Task: estimate the r²SCAN result for a (010)-oriented surface of Na3Ge3TaSi2O14 (space group P1).
Answer: surface energy 1.1 J/m2

Task: estimate the r²SCAN result for Mg4PoSe3 (space group P-6m2).
Answer: computed minimum direct band gap 0.93 eV

Q: What does r²SCAN give for ordered SrMg1.5Cd0.5 (space group R-3m)?
A: The electronic DOS at the Fermi energy is 0.73 per eV per atom.

Q: What does classical Monte Carlo in a field (on HSE06's couplings and r2SCAN+U's moments) give for GaVO3 (space group R3c)?
A: The maximum volumetric magnetic entropy change for a field change of 5 T is 78 mJ/(cm³ K) and the peak isothermal entropy change in a 5 T field is 14.0 J/(kg K).

Q: What does rVV10 give for a nanosheet of Te2Se (two layers, turned 180°, Te over Se)?
A: The interlayer binding energy E_b of the two sheets is 0.278 J/m2.

Task: estimate the r2SCAN+rVV10 result for Cs6AlSb3 (space group P21/m).
Answer: Sb 5p-band center vs. VBM (occupied states) -0.93 eV

Q: What does Boltzmann equation in PET-MAD, on a structure that the potential relaxed and DFT didn't give for BaPbS3 (space group Pnma) (temperature: 300)?
A: The direction-averaged lattice thermal conductivity at room temperature from the phonon BTE with a machine-learning interatomic potential is 1.73 W/m·K, the lattice thermal conductivity (LTC) along the highest-LTC direction, MLFF-based BTE, 300 K is 2.45 W/m·K, the κ_L along the lowest-κ direction at room temperature (MLIP, BTE) is 1.37 W/m·K, the ratio of maximum to minimum directional lattice thermal conductivity at room temperature from the Boltzmann transport equation with a machine learning interatomic potential is 1.79, the average isotopically pure lattice thermal conductivity at room temperature (BTE, machine-learning potential) is 1.74 W/m·K and the average phonon broadening relative to mode frequency at room temperature from the BTE with a machine-learning force field is 2.90 %.

Q: What does r2SCAN with spin–orbit coupling give for free holes in RuAsP (space group Pmn21) (remark: The undoped crystal's own electrons and holes change the coefficient by 10 μV/K or more up to 10¹⁸ per cm³ at 600 K and up to 10¹⁹ at 900 K, and the second set's often at heavier doping and lower temperature too. Those values hang on the gap, and on giving electrons and holes the same relaxation time. r2SCAN usually makes a gap too narrow. HSE06 gives these bands a gap of 0.98 eV)?
A: The peak thermoelectric power factor per relaxation time at room temperature is 30 ×10¹⁰ W/(m K² s), the peak thermoelectric power factor per relaxation time at 600 K is 84 ×10¹⁰ W/(m K² s) and the peak thermoelectric power factor per relaxation time at 900 K is 120 ×10¹⁰ W/(m K² s).